First-principles data

| compound | symmetry | case | method | remark | result |
|---|---|---|---|---|---|
| Zn3BeS4 | I-42m | interstitial Zn | DFT-HSE06 | further charges may be stable | transition level above valence band (+2/0) 2.70 eV; transition level below conduction band (+2/0) 1.30 eV; transition level above valence band (0/-2) 3.56 eV; transition level below conduction band (0/-2) 0.44 eV |
| wurtzite BeTe | - | Mg(Be) center | r²SCAN with HSE06 band edges | - | transition level above valence band (0/-2) 2.79 eV; transition level below conduction band (0/-2) 0.13 eV |
| BaMgO8Si2Sr2 | P-3m1 | v(O) center, site multiplicity 6, Wyckoff letter i, coordinates 0.18, 0.82, 0.68 | r²SCAN with HSE06 band edges | further charges may be stable | transition level above valence band (+2/0) 3.39 eV; transition level below conduction band (+2/0) 3.27 eV; transition level above valence band (0/-2) 6.32 eV; transition level below conduction band (0/-2) 0.34 eV |
| ordered CdSe0.2S0.8 | R3m | H(i) center | DD-RSH-CAM | - | transition level above valence band (+1/0) 2.20 eV; transition level below conduction band (+1/0) 0.02 eV; transition level above valence band (0/-1) 2.22 eV; transition level below conduction band (0/-1) 0.00 eV |
| CuAu-ordered GaAs0.5P0.5 | - | C(P) center | r²SCAN with HSE06 band edges | - | transition level above valence band (0/-1) 0.03 eV; transition level below conduction band (0/-1) 1.86 eV |
| defect chalcopyrite Al2Se4Zn | - | v(Se) center | r²SCAN with HSE06 band edges | - | transition level above valence band (+2/0) 1.27 eV; transition level below conduction band (+2/0) 2.03 eV |
| Hf3O3N2 | Cm | S on N's site, site 2a at 0.62 0 0.69 | DD-RSH-CAM | - | transition level above valence band (+1/-2) 4.57 eV; transition level below conduction band (+1/-2) 0.66 eV; transition level above valence band (-2/-3) 5.03 eV; transition level below conduction band (-2/-3) 0.20 eV |
| Al2InP3 | Cc | Mg(Al) center, crystallographic site 4a located at 0.0, 0.25, 0.5 | r²SCAN with HSE06 band edges | - | transition level above valence band (0/-1) 0.07 eV; transition level below conduction band (0/-1) 2.25 eV |
| BGeLiO4 | I-4 | N(O) center | DD-RSH-CAM | further charges may be stable | transition level above valence band (+3/+2) 1.78 eV; transition level below conduction band (+3/+2) 7.49 eV; transition level above valence band (+2/+1) 2.50 eV; transition level below conduction band (+2/+1) 6.77 eV; transition level above valence band (+1/0) 2.97 eV; transition level below conduction band (+1/0) 6.30 eV |
| norsethite BaC2MgO6 | R-3c | Ba(i) center | r²SCAN with HSE06 band edges | further charges may be stable | transition level above valence band (+2/+1) 4.07 eV; transition level below conduction band (+2/+1) 2.21 eV |
| AlBBaF2O3 | P-62c | Be(B) center | DD-RSH-CAM | - | transition level above valence band (0/-1) 3.44 eV; transition level below conduction band (0/-1) 7.51 eV |
| HfSiO4 | I41/amd | Al on Si's site next to B on Si's site | PBE0 | Al_Si–B_Si can rearrange into a lower defect | transition level above valence band (0/-1) 1.72 eV; transition level above valence band (-1/-2) 1.84 eV |
| a-Al0.4286O0.4286N0.1429 | - | Ga(Al) center, arithmetic mean over sites | DFT-HSE06 | this method failed its lab check in oxides; a learned potential made the glass; the carrier often lies away from the defect | transition level above valence band (+1/0) 0.96 eV; transition level below conduction band (+1/0) 3.61 eV |
| AuS2Y | R-3m | v(S) center | DFT-HSE06 | - | transition level above valence band (+2/0) 0.64 eV; transition level below conduction band (+2/0) 2.12 eV |
| ordered CdTe0.875Se0.125 | F-43m | v(Cd) center, Wyckoff position 16e at (0.62, 0.62, 0.62) | r²SCAN+rVV10 with HSE06 band edges | - | transition level above valence band (+2/0) 0.12 eV; transition level below conduction band (+2/0) 1.28 eV; transition level above valence band (0/-1) 0.29 eV; transition level below conduction band (0/-1) 1.10 eV; transition level above valence band (-1/-2) 0.38 eV; transition level below conduction band (-1/-2) 1.01 eV |
| BaGa2Ge2O8 | P21/c | O vacancy, site 4e at 0.01 0.08 0.3 | r²SCAN with HSE06 band edges | further charges may be stable | transition level above valence band (+2/0) 2.32 eV; transition level below conduction band (+2/0) 3.00 eV |
| AlCuHg2S4 | I-4 | N(S) center | DD-RSH-CAM | - | transition level above valence band (0/-1) 1.52 eV; transition level below conduction band (0/-1) 0.26 eV |
| orthorhombic Sb2Se3 | Pnma | Zn on Sb's site, site 4c at 0.03 0.25 0.17 | DD-RSH-CAM | - | transition level above valence band (+1/-1) 0.46 eV; transition level below conduction band (+1/-1) 0.93 eV |
| A-type La2O3 | - | Si(La)-F(O) associate | DFT-r2SCAN | - | transition level above valence band (+2/0) 3.86 eV |
| Cu2O4W | P-1 | C(O) center, site multiplicity 2, Wyckoff letter i, coordinates 0.13, 0.66, 0.6 | r²SCAN with HSE06 band edges | - | transition level above valence band (-1/-2) 1.74 eV; transition level below conduction band (-1/-2) 0.60 eV |
| Cu3In2GaSe6 | C2 | Mg on Ga's site | DFT-HSE06 | - | transition level above valence band (0/-1) 0.04 eV; transition level below conduction band (0/-1) 0.91 eV |
| ordered In0.125Al0.875N | Cm | Mg(Al) center, crystallographic site 2a located at 0.09, 0, 0.67 | DFT-HSE06 | further charges may be stable | transition level above valence band (0/-1) 0.62 eV; transition level below conduction band (0/-1) 3.93 eV |
| SrSbS2F | P-1 | F on S's site, site 2i at 0.22 0.96 0.19 | DD-RSH-CAM | - | transition level above valence band (+1/-1) 2.17 eV; transition level below conduction band (+1/-1) 0.28 eV |
| Cu2InO4Sc | P-3m1 | v(In) center | r²SCAN with HSE06 band edges | further charges may be stable | transition level above valence band (-2/-3) 1.14 eV; transition level below conduction band (-2/-3) 0.97 eV |
| alpha-GaN | - | v(Ga) center | DFT-HSE06 | - | transition level above valence band (0/-1) 1.55 eV; transition level below conduction band (0/-1) 1.65 eV; transition level above valence band (-1/-2) 1.91 eV; transition level below conduction band (-1/-2) 1.29 eV; transition level above valence band (-2/-3) 2.19 eV; transition level below conduction band (-2/-3) 1.00 eV |
| WO2Cl2 | Pmc21 | F on O's site, site 2a at 0 0.49 0.48 | r²SCAN+rVV10 with HSE06 band edges | further charges may be stable; Its formation energy is below zero at every Fermi level, so either the crystal takes up this defect in bulk, or a competing phase that would limit it isn't listed | transition level above valence band (+1/0) 2.25 eV; transition level below conduction band (+1/0) 0.95 eV |
| wurtzite OZn | - | v(Zn)-S(O) associate | DFT-r2SCAN | S_O–v_Zn can rearrange into a lower defect | transition level above valence band (+1/0) 0.26 eV; transition level above valence band (0/-2) 0.68 eV |
| Ag2Se4SiZn | I-4 | v(Ag) center, Wyckoff position 2c at (0, 0.5, 0.25) | r²SCAN with HSE06 band edges | - | transition level above valence band (0/-1) 0.09 eV; transition level below conduction band (0/-1) 1.88 eV |
| GeH3K | P21/m | K(i) center | r²SCAN with HSE06 band edges | - | transition level above valence band (+1/0) 2.93 eV; transition level below conduction band (+1/0) 0.18 eV |
| GeSi2O6 | C2/c | interstitial H | r²SCAN with HSE06 band edges | - | transition level above valence band (+1/-1) 4.53 eV; transition level below conduction band (+1/-1) 2.10 eV |
| α-BeI2 | Ibam | Al on Be's site | r²SCAN+rVV10 with HSE06 band edges | - | transition level above valence band (+1/0) 2.93 eV; transition level below conduction band (+1/0) 1.85 eV; transition level above valence band (0/-1) 3.15 eV; transition level below conduction band (0/-1) 1.63 eV |
| CaF5In | C2/c | Sn(In) center | r²SCAN with HSE06 band edges | - | transition level above valence band (+1/-1) 5.63 eV; transition level below conduction band (+1/-1) 1.74 eV |